tetragonal In3CuP2S2 (P-4m2, #115) / r²SCAN / strain at the best match to InP(001) that keeps its symmetry: 2.4 % / strain at the best simple match to InP(001) that keeps its symmetry: 2.4 % / strain at the best simple match to InP(001): 2.4 %